| Formula | Space group | Theory | Current-weighted MFP at 300 K [nm] | Conductivity spin polarization (σ_maj − σ_min)/(σ_maj + σ_min) [%] |
|---|---|---|---|---|
| Gd₅Fe₂B₆ | R3̄m | PBEsol | 4.4 | 13 |